DFT-r2SCAN predicts that α-quartz beryllium fluoride in P3_121, no. 152 (absolute temperature 300 K) has a heat capacity at constant volume (C_v) of 2.54 MJ/(m³ K). DFT-r2SCAN gives Ba2PbB6O12 in R-3c (at 300 K) a heat capacity at constant volume (C_v) of 1.89 MJ/(m³ K). DFT-r2SCAN gives the strontium gallium niobium oxide Sr2GaNbO6 in I4/m, no. 87 (absolute temperature 300 K) a heat capacity at constant volume (C_v) of 2.71 MJ/(m³ K) and a cubic anharmonic force as a percentage of the harmonic force at classical thermal displacements of 13. DFT-r2SCAN predicts that zirconium selenite in P2_1/c, no. 14 (absolute temperature 300 K) has a heat capacity at constant volume (C_v) of 1.97 MJ/(m³ K). DFT-r2SCAN predicts that CsAlSiO4 in Pna2_1, no. 33 (absolute temperature 300 K) has a heat capacity at constant volume (C_v) of 1.73 MJ/(m³ K). DFT-r2SCAN predicts that the potassium strontium vanadium oxide K2SrV4O12 in P4/nbm, no. 125 (absolute temperature 300 K) has a heat capacity at constant volume (C_v) of 1.87 MJ/(m³ K). DFT-r2SCAN predicts that the potassium palladium carbide K2PdC2 in P-3m1, no. 164 (absolute temperature 300 K) has a heat capacity at constant volume (C_v) of 1.46 MJ/(m³ K).